Simulation summary

## Pt₂Ca₂Si in Fdd2
DFT-r2SCAN results
Ca 3d contribution to N(E_F) in states per eV per Ca atom: 0.25
Pt 5d contribution to N(E_F) in states per eV per Pt atom: 0.13
Si 3p contribution to N(E_F) in states per eV per Si atom: 0.35